Computed values

Boltzmann equation in r²SCAN, with W's mass set to 127.6 run on Gd6WO12 (R-3), temperature: 300, mass of: W, mass: 127.6 finished: average frequency-normalised phonon broadening at room temperature from Boltzmann transport in r2SCAN with a modified mass for one element = 2.50 %, off-diagonal share of the phonon thermal conductivity at room temperature from r2SCAN Boltzmann transport with one atomic species assigned a different mass = 11.00 %, four-phonon contribution to the total scattering rate of heat-carrying phonons at room temperature with one element's mass modified (BTE, r2SCAN) = 8.0 %, phonon mean free path at 50% cumulative lattice thermal conductivity at room temperature (BTE, r2SCAN, one element's mass changed) = 57.6 nm